| compound | symmetry | theory | remark | cell volume (hexagonal axes) [Å³] | number of formula units Z | volume per atom [Å³] |
|---|---|---|---|---|---|---|
| 3R-MoSe2 | R3m | GFN1-xTB (tight binding) | doubtful: it relaxed to a cell whose proportions differ from the given one's by over 8% | 181.5 | 3 | 20.17 |